Computed values

[DFT (r2SCAN)] MoCsHP₂O₉ (P2₁/c): elastic stiffness constant C44 = 17.9 GPa, elastic stiffness constant C55 = 10.2 GPa, elastic stiffness constant C66 = 6.3 GPa, elastic stiffness constant C15 = -1.5 GPa, elastic stiffness constant C25 = 2.8 GPa, elastic stiffness constant C35 = 2.8 GPa
[r2SCAN+SOC] TiS₃ (Cmcm) (remark: The undoped crystal's own electrons and holes change the coefficient by 10 μV/K or more up to 10¹⁹ per cm³ at 600 K and up to 10¹⁹ at 900 K, and the second set's often at heavier doping and lower temperature too. Those values hang on the gap, and on giving electrons and holes the same relaxation time. r2SCAN usually makes a gap too narrow. HSE06 gives these bands a gap of 1.00 eV): conductivity-to-relaxation-time ratio (undoped, a direction, 300 K) = 0.00074 ×10¹⁸ per Ω m s, conductivity-to-relaxation-time ratio (undoped, a direction, 600 K) = 0.11 ×10¹⁸ per Ω m s, conductivity-to-relaxation-time ratio (undoped, a direction, 900 K) = 0.63 ×10¹⁸ per Ω m s, intrinsic b-axis conductivity per unit relaxation time (σb/τ) at T = 300 K = 0.00019 ×10¹⁸ per Ω m s, intrinsic b-axis conductivity per unit relaxation time (σb/τ) at T = 600 K = 0.023 ×10¹⁸ per Ω m s, intrinsic b-axis conductivity per unit relaxation time (σb/τ) at T = 900 K = 0.13 ×10¹⁸ per Ω m s
[PBE0] Pb₂MgCaP₄ (P222₁), SL with (m, n) = (2, 2) (remark: doubtful: differences from other cells or methods may come from unequal k-meshes, smearings or other settings): computed electronic band gap = 1.75 eV
[DFT (r2SCAN)] PdLa₂CaO₆ (P2₁/c): average volume of calcium atoms by Bader partitioning = 10.6 Å³, average volume of lanthanum atoms by Bader partitioning = 18.4 Å³, average volume of palladium atoms by Bader partitioning = 10.7 Å³, average volume of oxygen atoms by Bader partitioning = 13.1 Å³